* Ga4AuPdSc2 [Amm2]: MACE-MPA-0 (machine-learned potential) Voigt–Reuss–Hill shear modulus 42.65 GPa, Young's modulus (Voigt–Reuss–Hill average) 112.3 GPa, VRH Poisson's ratio 0.316, longitudinal sound velocity v_l (polycrystalline) 4.476 km/s, transverse acoustic velocity v_T in polycrystalline form 2.320 km/s, elastic-constant Debye temperature T_D 297.2 K